DFT results

Within DFT-r2SCAN, Sc$_{2}$RuGeSi (C2/m) is found to have an energy above hull of 2 meV/atom, a cohesive energy of 5.52 eV/atom, a states at Fermi level of 0.52 per eV per atom, an unenhanced Sommerfeld coefficient of 6.20 mJ/(mol K²) and a density of 5.54 g/cm³.
Ba$_{3}$Sn$_{2}$Ge$_{2}$ (Immm) was studied in DFT-r2SCAN, where its energy above hull equals 71 meV/atom, its cohesive energy equals 3.60 eV/atom, its states at Fermi level equals 0.58 per eV per atom, its unenhanced Sommerfeld coefficient equals 9.59 mJ/(mol K²), its density equals 5.45 g/cm³ and its formation energy with spin-orbit coupling equals -0.684 eV/atom.